formula & symmetry & theory & net magnetic moment [μB/formula unit] \\
\hline
GaV₂Ti & Cmcm & PBEsol & 0.00 \\
Cr₂SiO₆ & P4₂/mnm & PBE & 0.00 \\
chromous fluoride (CrF₂) & Pbam & r²SCAN+U & 0.00 \\
paratellurite (tellurium(IV) oxide) & - & HSE06 & 0.00 \\
Ga₂Mg₂Y & P4/mmm & r2SCAN & 0.00 \\
ZnBe3Te4 & P-43m & r²SCAN+rVV10 & 0.00 \\
AuMnBa₂Te₂F₃ & Cm & r²SCAN+rVV10 & 0.00 \\
MgNi2Bi & Fm-3m & r²SCAN+rVV10 & 0.00 \\